Calculations on LaYGa2 (space group P4/mmm) with r²SCAN yield a unit cell volume of 98.68 Å³ and a number of formula units Z of 1.

Calculations on A15 Mo₃Si (space group Pm3̄n, no. 223) with r²SCAN yield a volume of the unit cell of 117.0 Å³ and a number of atoms in the cell of 8.